Sr2RhHfO6 [C2/m, monoclinic] by DFT (r2SCAN) => unit cell volume 256.4 Å³, number of formula units Z 2, volume per atom 12.82 Å³
Hf2GeSiO8 [C2/m, monoclinic] by DFT-PBE => unit cell volume 258.9 Å³, number of atoms in the cell 24, volume per atom 10.79 Å³
SrMg3 [P63/mmc, hexagonal] by DFT (LDA) => unit cell volume 222.5 Å³, number of atoms in the cell 8, volume per atom 27.82 Å³
Pb4SnSe2Te3 [C2/m, monoclinic] by DFT (r2SCAN) => unit cell volume (20 atoms) 643.1 Å³
hcp cadmium [P63/mmc, hexagonal] by PET-OMat-S (machine-learned potential) => unit cell volume (2 atoms) 45.34 Å³
La2AgSi3 [P-6m2] by PET-OMat-S (machine-learned potential) => unit cell volume 136.3 Å³, number of formula units Z 1, volume per atom 22.71 Å³
ZnWN2 [P63mc, hexagonal] by WC => unit cell volume (8 atoms) 84.41 Å³, volume per atom 10.55 Å³
Sc2CuHg [Fm-3m, cubic] by DFT (r2SCAN) => unit cell volume 308.8 Å³, number of formula units Z 4, volume per atom 19.30 Å³